First-principles data

## CaRh6Zn5 (Immm)
r2SCAN results
Ca 3d projected DOS at the Fermi level (states/eV per Ca atom): 0.16
Rh 4d projected DOS at the Fermi level (states/eV per Rh atom): 0.74
Zn 3d projected DOS at the Fermi level (states/eV per Zn atom): 0.021

## barium palladium oxide BaPdO₃ (#186), (101̄0) face, thickness t = 9.8 Å
LDA results
remark: doubtful: it includes the strain energy of another functional's geometry
specific surface energy: 0.74 J m⁻²

## indium aluminum arsenide In₃AlAs₄ (#215)
r2SCAN + SOC results
remark: The undoped crystal's own electrons and holes change the coefficient by 10 μV/K or more up to 10¹⁸ per cm³ at 900 K, and the second set's often at heavier doping and lower temperature too. Those values hang on the gap, and on giving electrons and holes the same relaxation time. r2SCAN usually makes a gap too narrow. HSE06 gives these bands a gap of 0.93 eV
intrinsic conductivity per unit relaxation time (σ/τ) at T = 600 K: 0.0062 ×10¹⁸ per Ω m s
intrinsic conductivity per unit relaxation time (σ/τ) at T = 900 K: 0.095 ×10¹⁸ per Ω m s

## cesium metaborate (#166)
r2SCAN+rVV10 results
mass per unit volume: 3.66 g/cc
energy of cohesion: 5.46 eV atom⁻¹
measured: CsBO2 (cubic): density 3.7 g/cm³ (approximate)

## intermetallic MnFeGa₂ (#47)
r2SCAN results
elastic stiffness C11: 248 GPa
elastic stiffness C12: 79.3 GPa
elastic stiffness C13: 40.2 GPa
elastic stiffness C22: 186 GPa
elastic stiffness C23: 81.8 GPa
elastic stiffness C33: 251 GPa

## ZrNH (#189)
HSE06 results
calculated smallest direct gap: 1.97 eV

## lanthanum nickel zinc silicide La₂Ni₃ZnSi₄ (#115)
r2SCAN results
Re ε_r at 633 nm wavelength: 1.7
ε_2 at 633 nm: 14

## zinc tin oxide ZnSnO₂ (#12)
HSE06 results
calculated energy gap: 2.40 eV